Computed values

crystal	symmetry	system	functional	remark	result
sarabauite (CaO10S6Sb10)	-	La_Ca center	r2SCAN with HSE06 band edges	further charges may be stable; The perfect crystal gains by a distortion that a defect or a carrier set off in another calculation, so it is probably unstable at 0 K, and these numbers are for the undistorted form	E(+/0) - E_VBM 2.44 eV; E_CBM - E(+/0) 0.07 eV
O4Y2	C2/m	N_O center, Wyck. 4i, x/a = 0.41, y/b = 0, z/c = 0.56	DFT-HSE06	-	E(+/0) - E_VBM 2.13 eV; E_CBM - E(+/0) 3.61 eV; E(0/−) - E_VBM 2.71 eV; E_CBM - E(0/−) 3.03 eV
zincblende gallium arsenide	F-43m	B_Ga-Ga_As associate	DFT-HSE06	B_Ga–Ga_As can rearrange into a lower defect; at or just beyond a band edge in HSE06	E(2+/+) - E_VBM -0.08 eV; E_CBM - E(2+/+) 1.43 eV
Cu2ZnGeSe2S2	Pmn21	Al on Ge's site	r2SCAN with HSE06 band edges	-	E(0/−) - E_VBM 0.06 eV; E_CBM - E(0/−) 1.40 eV
chalcopyrite Sb2SiZn	-	V_Zn center	DFT-HSE06	-	E(0/−) - E_VBM 0.01 eV; E_CBM - E(0/−) 1.16 eV; E(−/2−) - E_VBM 0.06 eV; E_CBM - E(−/2−) 1.12 eV
Rb2TbYO4	P-3m1	Rb on Tb's site	r2SCAN with HSE06 band edges	further charges may be stable; 4f levels left out	E(−/2−) - E_VBM 1.93 eV; E_CBM - E(−/2−) 3.38 eV
K2GeSe3	P-1	As on Se's site, site 2i at 0.28 0.96 0.47	DFT-HSE06	-	E(+/0) - E_VBM 0.95 eV; E_CBM - E(+/0) 1.72 eV; E(0/−) - E_VBM 1.42 eV; E_CBM - E(0/−) 1.25 eV
BaZnTe2O7	Ama2	Te vacancy, site 4b at 0.25 0.43 0.25	DFT-HSE06	-	E(2+/+) - E_VBM 0.08 eV; E_CBM - E(2+/+) 3.49 eV; E(+/0) - E_VBM 1.61 eV; E_CBM - E(+/0) 1.96 eV
AlBaNbO5	C2/c	La_Ba center	r2SCAN with HSE06 band edges	further charges may be stable	E(+/0) - E_VBM 3.86 eV
Ag2Al2SSe3	C2	F_S center	DFT-HSE06	-	E(+/−) - E_VBM 1.89 eV; E_CBM - E(+/−) 0.61 eV
Al-N glass (50 at.% N, balance Al)	-	H_i center, mean of the individual site values	DFT-HSE06	this method failed its lab check in oxides; a learned potential made the glass; the carrier often lies away from the defect	E(+/0) - E_VBM 2.91 eV; E_CBM - E(+/0) 0.61 eV; E(0/−) - E_VBM 2.41 eV; E_CBM - E(0/−) 1.11 eV
α-quartz silica	P3221	Ga_Si-H_i associate	DFT-HSE06	-	E(+/0) - E_VBM 0.21 eV; E_CBM - E(+/0) 7.57 eV; E(0/2−) - E_VBM 6.54 eV; E_CBM - E(0/2−) 1.24 eV
α-gallium nitride	-	O_N-Sn_Ga associate	DFT-HSE06	-	E(2+/0) - E_VBM 2.45 eV; E_CBM - E(2+/0) 0.75 eV
As2H4NO7Sc	P21/c	F_O center, 4e (0.15, 0.6, 0.02)	DFT-HSE06	The perfect crystal gains by a distortion that a defect or a carrier set off in another calculation, so it is probably unstable at 0 K, and these numbers are for the undistorted form	E(+/−) - E_VBM 3.17 eV; E_CBM - E(+/−) 2.72 eV
C2H5NaO6P2Zn	P21/c	S_O center, 4e (0.43, 0.08, 0.14)	r2SCAN+rVV10 with HSE06 band edges	-	E(+/0) - E_VBM 0.85 eV; E_CBM - E(+/0) 5.73 eV
scandium oxysulfide	P63/mmc	S_i center	DFT-HSE06	-	E(2+/+) - E_VBM 0.56 eV; E_CBM - E(2+/+) 2.62 eV; E(+/0) - E_VBM 0.72 eV; E_CBM - E(+/0) 2.46 eV
Er3K4O8Sc	R-3m	V_K center, Wyckoff position 3a (0, 0, 0)	DD-RSH-CAM	further charges may be stable; 4f levels left out	E(0/−) - E_VBM 1.79 eV; E_CBM - E(0/−) 5.52 eV
GaNbO6Sr2	I4/m	Fe_Nb center	DFT-HSE06	further charges may be stable	E(2−/3−) - E_VBM 4.27 eV; E_CBM - E(2−/3−) 0.69 eV
Ag2BeSe4Si	I-4	Al_Si center	r2SCAN with HSE06 band edges	-	E(0/−) - E_VBM 0.18 eV; E_CBM - E(0/−) 2.26 eV
hexagonal antiperovskite Ba3SbN	P63/mmc	O on Sb's site	DFT-HSE06	-	E(+/0) - E_VBM 0.74 eV; E_CBM - E(+/0) 0.69 eV; E(0/−) - E_VBM 1.34 eV; E_CBM - E(0/−) 0.09 eV
Hf2N2O	P1	V_N center, Wyckoff position 1a (0.74, 0.49, 0.95)	r2SCAN with HSE06 band edges	-	E(3+/2+) - E_VBM 1.48 eV; E_CBM - E(3+/2+) 1.67 eV; E(2+/+) - E_VBM 1.94 eV; E_CBM - E(2+/+) 1.22 eV; E(+/0) - E_VBM 2.96 eV
CaSc2O4	Fd-3m	Sc vacancy	DFT-HSE06	-	E(+/0) - E_VBM 1.36 eV; E_CBM - E(+/0) 4.21 eV; E(0/−) - E_VBM 1.49 eV; E_CBM - E(0/−) 4.08 eV; E(−/2−) - E_VBM 1.50 eV; E_CBM - E(−/2−) 4.07 eV
vysotskite (palladium sulfide)	P42/m	P_S center	r2SCAN with HSE06 band edges	-	E(+/0) - E_VBM 0.67 eV; E_CBM - E(+/0) 0.18 eV; E(0/−) - E_VBM 0.79 eV; E_CBM - E(0/−) 0.06 eV
MgAl2O4 spinel	Fd-3m	N on O's site	r2SCAN with HSE06 band edges	-	E(3+/2+) - E_VBM 0.78 eV; E_CBM - E(3+/2+) 6.40 eV; E(2+/+) - E_VBM 1.11 eV; E_CBM - E(2+/+) 6.07 eV; E(+/0) - E_VBM 1.64 eV; E_CBM - E(+/0) 5.54 eV
O8P2W	C2/m	F_O center, Wyck. 4i, x/a = 0.01, y/b = 0, z/c = 0.76	DD-RSH-CAM	further charges may be stable	E(+/0) - E_VBM 3.29 eV; E_CBM - E(+/0) 2.10 eV
orthorhombic perovskite lead zirconate	Pbam	Cl_O center, 4f site at (0, 0.5, 0.27)	r2SCAN with HSE06 band edges	further charges may be stable	E(+/−) - E_VBM 3.63 eV; E_CBM - E(+/−) 0.23 eV
tetragonal SrSnO3	I4/mcm	Cl on O's site, site 4a at 0 0 0.25	DFT-HSE06	-	E(+/0) - E_VBM 3.47 eV; E_CBM - E(+/0) 0.01 eV
BeCd3Se4	P-43m	In_Cd center	DFT-HSE06	-	E(+/0) - E_VBM 2.10 eV; E_CBM - E(+/0) 0.02 eV
4H-silicon carbide	-	Al_Si-F_i associate	DFT-HSE06	-	E(0/2−) - E_VBM 1.64 eV; E_CBM - E(0/2−) 1.50 eV
AsBe2P3Si2	C2	Al_Si center	DFT-HSE06	-	E(0/−) - E_VBM 0.06 eV; E_CBM - E(0/−) 1.62 eV
Bi2Se3	C2/m	N on Se's site, site 4i at 0.17 0 0.14	r2SCAN+rVV10 with HSE06 band edges	-	E(+/−) - E_VBM 0.50 eV; E_CBM - E(+/−) 0.35 eV
O6ScY3	Cmc21	V_Y center, site 8b, x/a = 0.2, y/b = 0.39, z/c = 0.05	r2SCAN with HSE06 band edges	-	E(2+/+) - E_VBM 0.67 eV; E_CBM - E(2+/+) 4.73 eV; E(+/0) - E_VBM 1.01 eV; E_CBM - E(+/0) 4.38 eV; E(0/−) - E_VBM 1.17 eV; E_CBM - E(0/−) 4.23 eV